HSE06 run on tetragonal Li3 S4 V1 in I-42m, tetragonal finished: theoretical bandgap energy = 2.63 eV
r2SCAN run on hexagonal B4 Ti1 Zr1 in P6/mmm, hexagonal finished: theoretical density = 5.37 g/cm3, signed distance to the hull of all other phases (positive above) = 19 meV atom⁻¹, E_coh = 6.93 eV atom⁻¹, Fermi-level density of states = 0.11 per eV per atom
self-consistent phonons (a learned potential corrected by PBEsol, on DFT's structure as the potential relaxed it when warm) run on orthorhombic Ba1 Br3 Li1 in Cmcm, orthorhombic, temperature: 300 finished: lowest static phonon frequency in the supercell at 300 K from SCPH with a PBEsol-corrected machine-learning potential = 23 cm^-1, static ω_min of the cell-doubling modes (SCPH, 300 K, PBEsol-corrected potential) = 26 cm^-1, static frequency of the lowest zone-centre optic mode at 300 K from SCPH using a potential corrected to PBEsol = 46 cm^-1, degree of anharmonicity σ at 300 K from SCPH, as relaxed with a machine-learning potential corrected to PBEsol = 0.44, atomic volume at 300 K from SCPH with a PBEsol-corrected machine-learning potential = 28.73 A^3/atom, lattice vibrational contribution to the free energy at 300 K within SCPH on a PBEsol-corrected potential = -58.9 meV atom⁻¹
r2SCAN, from the Fermi surface run on monoclinic Ni3 Ta1 in P21/m, monoclinic finished: ⟨ħω_p⟩ = 2.74 eV
r2SCAN+rVV10 run on LiLa3S4 in Pm-3m finished: net magnetic moment μ = 0.00 Bohr magnetons per atom
r2SCAN+rVV10 run on monoclinic Cs1 O1 Rb1 in C2/m, monoclinic, orbitals: Cs O Rb finished: energy cost of exfoliation per unit area (ΔE_exf) = 11.0 meV/Å², relative Cs-s weight at the valence band edge of the isolated layer = 1 %, Cs d character at the valence band maximum of the free-standing monolayer = 6 %, relative O-s weight at the valence band edge of the isolated layer = 0.0 %, O p-orbital character of the VBM in the freestanding monolayer = 86 %, relative Rb-s weight at the valence band edge of the isolated layer = 0.0 %
PBEsol run on cubic F3 H1 K4 in Pm-3m, cubic finished: average electron effective mass = 0.93 mₑ
r2SCAN+rVV10 run on tetragonal As2 Sn1 Y1 in P4/mmm, tetragonal finished: theoretical density = 6.08 g/cm3, E_coh = 4.35 eV atom⁻¹, Fermi-level density of states = 0.235 per eV per atom
r2SCAN+rVV10 run on monoclinic In2 Se2 Te1 in Cm, monoclinic finished: volume per atom = 29.9 A^3/atom
DD-RSH-CAM with spin-orbit coupling run on Li2PbGeS4 in I-42m finished: theoretical bandgap energy = 2.50 eV; vs experiment: band gap 2.41 eV (tetragonal)
r2SCAN run on orthorhombic La3 Ru1 in Pnma, orthorhombic finished: volume per atom = 31.1 A^3/atom
BLYP+D3 run on Ga1 In1 S1 Se1, Mg_{In} in a sheet, on 1 of 9 sublattice sites (remark: doubtful: it includes the strain energy of another functional's geometry) finished: substitutional energy = -0.68 eV
r2SCAN+rVV10 run on monoclinic Cu1 H2 Mn1 O4 in Pm, monoclinic (remark: the magnetic order is undecided) finished: net magnetic moment μ = 0.25 Bohr magnetons per atom
r2SCAN run on orthorhombic Ce3 O8 Th1 in Cmmm, orthorhombic finished: volume per atom = 13.7 A^3/atom
r2SCAN+rVV10 run on ScMoRu2 in Fm-3m finished: theoretical bandgap energy = 0.00 eV
PET-MAD-S 1.6 (machine-learned potential) run on rhombohedral Al2 In1 N4 Sc1 in R-3m, rhombohedral, constrained to the YScAl2N4 lattice finished: minimum optical phonon frequency ω_min at the Γ point (imaginary modes negative) = 115.1 cm^-1
PBEsol run on cubic H6 Ir1 Pb1 Rb1 in F-43m, cubic finished: volume per atom = 13.2 A^3/atom
PBE run on rhombohedral Na2 Nb1 O6 Ta1 in R3, rhombohedral finished: volume per atom = 12.3 A^3/atom
r2SCAN run on orthorhombic C1 Lu1 P1 Re2 in Cmcm, orthorhombic finished: theoretical density = 13.29 g/cm3, signed distance to the hull of all other phases (positive above) = 244 meV atom⁻¹, E_coh = 6.61 eV atom⁻¹, Fermi-level density of states = 0.53 per eV per atom
r2SCAN+rVV10 with independent particles and HSE06's gap run on WSi2P4 in P63/mmc finished: high-frequency dielectric constant ε∞ in the independent-particle approximation = 12.91, spread in the absorption edge across light polarizations = 0.54 eV, maximum theoretical power conversion efficiency (PCE) of a solar absorber layer 500 nm thick = 32.9 %, abs. coeff. (589 nm) = 10.60 per μm
PBEsol0 run on monoclinic Ge1 N4 Si2 in Pm, monoclinic finished: theoretical largest eigenvalue gap in the neighborhood of the Fermi level = 5.949 eV, theoretical E_gap (HOMO-LUMO) = 5.949 eV
HISS run on rhombohedral Li4 Mg2 N2 O1 in R3m, rhombohedral finished: band gap calculated with HISS = 3.15 eV, theoretical Eg^dir − Eg (HISS) = 0.00 eV
r2SCAN+rVV10 run on LaCuS2 in P21/c (remark: without LO-TO splitting) finished: highest Γ-point phonon frequency = 306 cm^-1
r2SCAN run on layered perovskite strontium pyroniobate in Cmc21, orthorhombic finished: theoretical direct band gap = 3.39 eV; vs experiment: band gap 3.9 eV (layered perovskite)